Calculated properties

With PET-OMAD-S (machine-learned potential), we obtain for stishovite (SiO2) a coefficient of linear expansion at 300 K averaged over the three principal axes of 4.557 ppm/K, a macroscopic Grüneisen parameter at 300 K of 1.260, a heat capacity at 300 K under constant pressure of 42.78 J/(mol K) and an entropy at 298.15 K of 25.239 J/(mol K). Experimentally, it has a linear thermal expansion coefficient of 8 10⁻⁶/K (stishovite, along a, 291 to 773 K), a Grüneisen parameter of 1.35 (stishovite, 298 K), a heat capacity of 42.93 J/(mol K) (stishovite, 298 K) and a standard entropy of 6.13 cal/(mol K) (stishovite, 298 K).